L21 Co2FeAl by Meep, on r²SCAN => polarization extinction ratio (PER) of the wire grid at 248 nm 21.1 dB, 248 nm transmittance as a wire-grid polarizer 43 %
TaNiB2 (Pnma, No. 62) by Meep, on r²SCAN => polarization extinction ratio (PER) of the wire grid at 248 nm 34.6 dB, 248 nm transmittance as a wire-grid polarizer 44 %
Ba2Ni2Cu (R-3m) by Meep, on r²SCAN+rVV10 => polarization extinction ratio (PER) of the wire grid at 248 nm 10.2 dB, 248 nm transmittance as a wire-grid polarizer 34 %